Calculated properties

ZrTi$_2$N (Cmmm) by DFT-r2SCAN => K$_0$ 148 GPa
HfInSe2 (R-3m) by PET-OMat-S (machine-learned potential) => Hill shear modulus 13.61 GPa, isotropic Young's modulus in the Voigt–Reuss–Hill (VRH) scheme 36.22 GPa, elastic modulus C$_{11}$ 78.13 GPa, elastic modulus C$_{12}$ 21.85 GPa, elastic modulus C$_{13}$ 12.27 GPa, elastic modulus C$_{33}$ 72.71 GPa
NbPt$_2$Cu (I4/mmm) by DFT-r2SCAN => avg. Im ε$_{inter}$ for λ from 800 to 2500 nm 34
LaY$_2$Co$_4$Ga$_2$ (C2/m) by DFT-r2SCAN => a-axis lattice constant 10.27 Å, unit-cell parameter b 4.181 Å, c lattice constant 7.998 Å, mass density 6.811 g/cc, mean distance to the closest neighbouring atom 2.554 Å, angle β between the conventional lattice vectors a and c 100.8 deg
IrAl$_4$Ge (I4$_1$/amd) by DFT-r2SCAN => density of states at the Fermi level 0.29 per eV per atom
LaNiC$_2$ (lanthanum nickel carbide) (Amm2) by DFT-r2SCAN => ρ(300 K) for 8 nm × 8 nm wire (r2SCAN, SOC-corrected where applicable) 71.5 uOhm cm, electron transport relaxation time τ$_{tr}$ at 300 K (Drude model, r2SCAN, incl. any SOC correction) 6.2 fs, phonon contribution to the resistivity at 77 K from Ziman's formula with the r2SCAN functional and any spin-orbit coupling (SOC) correction 8.20 uOhm cm, Drude plasma frequency from r2SCAN, SOC-corrected where applicable 3.16 eV, d ln ρ$_e$-ph/dT at T = 300 K (r2SCAN, SOC-corrected where applicable) 0.424 % per K, maximum-to-minimum directional resistivity ratio from r2SCAN with any spin-orbit coupling correction 1.81
CaMgPb (Pnma) by DFT-HSE06 => theoretical band-gap energy 0.00 eV
Mn$_8$Co$_2$C (Pmmm) by DFT-r2SCAN => largest sphere-integrated spin magnetisation 3.58 Bohr magnetons, energy change from the most favourable altermagnetic order to the most favourable competing order -132 meV per magnetic atom
ordered ZnSe$_{0.5}$S$_{0.5}$ (P-4m2), point defect V$_{Se}$ by r2SCAN with HSE06 band edges (remark: further charges may be stable) => (0/+2) level relative to the valence band maximum 1.37 eV, (0/+2) level's depth below the conduction band minimum 1.39 eV, (−2/0) level relative to the valence band maximum 2.35 eV, (−2/0) level's depth below the conduction band minimum 0.41 eV
FeRhCu (P4/nmm) by DFT-r2SCAN => iron site moment 3.17 Bohr magnetons, rhodium site moment 0.82 Bohr magnetons, copper site moment 0.06 Bohr magnetons
(11-2)-oriented β-osmium tetraphosphide surface, 2 P termination above 3 P, from the bulk band edges by DFT-HSE06 => surface electron affinity (EA) 4.09 eV
YPdIn (P-62m) by DFT-r2SCAN => electrical resistivity along the a axis at 300 K 78 uOhm cm, resistivity parallel to c at 300 K 30 uOhm cm
NiRh4 (R-3m) by DFT-r2SCAN => magnetic moment per atom 0.24 μ_B/atom
Al2Tl2SSe3 (P3m1), -3% biaxial strain in the (0001) plane by DFT-PBEsol (remark: without LO-TO splitting) => top zone-centre optical mode 404 cm⁻¹
BaAuP (P2$_1$3) by DFT-HSE06 => theoretical band-gap energy 1.08 eV
TlSbP2S6 (P21), Sb vacancy by r2SCAN+rVV10 with HSE06 band edges => (−3/−1) level relative to the valence band maximum 0.89 eV, (−3/−1) level's depth below the conduction band minimum 1.75 eV, (−4/−3) level relative to the valence band maximum 2.52 eV, (−4/−3) level's depth below the conduction band minimum 0.11 eV
Li$_3$P$_7$ (trilithium heptaphosphide) (P2$_1$2$_1$2$_1$), point defect C$_{P}$, 4a (0.03, 0.93, 0.23), allowed μ$_i$ giving the lowest defect ΔH$_f$ by r2SCAN with HSE06 band edges => defect formation energy E^f for a mid-gap Fermi level 1.93 eV
VMnRu$_4$Si$_2$ (R-3m) by DFT-r2SCAN => mean Bader charge on vanadium atoms 1.25 e, mean Bader charge on manganese atoms 0.82 e, mean Bader charge on ruthenium atoms -0.74 e, mean Bader charge on silicon atoms 0.44 e
Ag2CdSnSe2S2 (C2) by r2SCAN+rVV10 and r2SCAN => ν of the strongest IR band 332 cm⁻¹, intensity of the strongest infrared line 335 km/mol, IR intensity summed over all modes 1586 km/mol, maximum polar LO phonon wavenumber 349 cm⁻¹
Sb3AsS3 (R-3m), +1.5% biaxial strain in the (0001) plane by OFR2 => D(E) averaged from about 0.4 eV below to about 0.4 eV above E$_F$ 0.097 states/eV per atom
C14 PrOs$_2$ by DFT-r2SCAN => colour parameter L* 83, CIE 1976 a* coordinate 1, b* value 3, colour coordinate C* (CIELAB) 3
Ag3Cu3P2S8 (P1), As on S's site, site 1a at 0.86 0.82 0.28 by r2SCAN with HSE06 band edges (remark: further charges may be stable) => PL band width W(300 K) for electron capture by the 0 state 0.21 eV
TiNiAl (P6$_3$/mmc) by PET-OMat-S (machine-learned potential) => formation energy from the elements -0.51 eV atom⁻¹
Eu$_2$In (Pnma) by DFT-r2SCAN => logarithmic volume derivative of the magnetic moment 0.04, K 25.0 GPa
Y$_3$RuI$_3$ (P2$_1$/m) by DFT-r2SCAN => formation energy from the elements -1.15 eV atom⁻¹
Sr$_3$YIrO$_6$ (R-3c) by DFT-r2SCAN => Fröhlich binding energy for holes 249 meV, Fröhlich polaron binding energy E$_p$ (electron) 191 meV
rhombohedral cesium germanium trichloride (R3m) by PBE+D3 => theoretical band-gap energy 1.66 eV
M'-terbium tantalate by DFT-r2SCAN => average QTAIM atomic volume of Tb 13.2 Å3, average QTAIM atomic volume of Ta 9.4 Å3, average QTAIM atomic volume of O 12.9 Å3
Y$_2$TiAl (P1) by DFT-r2SCAN => formation energy from the elements -0.23 eV atom⁻¹
MnFeGa (Pnma) by DFT-r2SCAN => NN Fe–Ga separation 2.48 Å, NN Mn–Ga separation 2.54 Å
YCrTeO$_6$ (P-31c), neutral point defect V$_{O}$, oxygen-rich environment by r2SCAN+U => change in total magnetic moment 0.0 Bohr magnetons
LaAuZn (P-6m2) by DFT-r2SCAN => shear modulus 16.6 GPa, E 46.1 GPa, Poisson's ratio (μ) 0.39, mass density 9.51 g/cc, K 63.5 GPa, universal elastic anisotropy index 0.49